formula & space group & case & functional & result \\
\hline
orthorhombic CuAlTiS$_4$ & Imma & temperature: 300 K & r2SCAN & κ$_L$ 4.7 W/(m·K); lattice thermal conductivity without isotope scattering 4.8 W/(m·K); lattice thermal conductivity at a grain size of 100 nm 2.6 W/(m·K); thermal diffusivity α (lattice only) 2.3 mm²/s; C$_V$/V 2.08 MJ/(m³ K); anharmonic phonon line width in % of frequency (heat-capacity-weighted average) 4.3 \\
triclinic Rb$_2$AgPS$_4$ & P$\bar{1}$ & temperature: 300 K & r2SCAN+rVV10 & κ$_{ph}$ ∥ a 0.56 W/(m·K); κ$_{lat}$ (b axis) 0.51 W/(m·K); κ$_L$ along c 0.46 W/(m·K) \\